Compound	Symmetry	Functional	Result
lithium silver germanide (Li<sub>3</sub>Ag<sub>2</sub>Ge<sub>3</sub>)	Pn-3m	r2SCAN	bare Drude plasma energy 4.47 eV; lowest volume plasmon energy E<sub>p</sub> 13.56 eV; localized surface plasmon resonance quality factor −ε<sub>1</sub>/ε<sub>2</sub> at 633 nm 1.1; fraction of incident sunlight absorbed by an opaque specimen 26 %; visible light transmission (VLT) through a 10 nm film 22 %; average interband dielectric loss factor ε″ over the 800–2500 nm band 51
LiRh<sub>3</sub>Cd<sub>4</sub> intermetallic	I4/mmm	r2SCAN	bare Drude plasma energy 4.86 eV; minimum unscreened plasma energy over polarizations 4.56 eV; lowest volume plasmon energy E<sub>p</sub> 10.83 eV; localized surface plasmon resonance quality factor −ε<sub>1</sub>/ε<sub>2</sub> at 633 nm 0.50; fraction of incident sunlight absorbed by an opaque specimen 40 %; visible light transmission (VLT) through a 10 nm film 35 %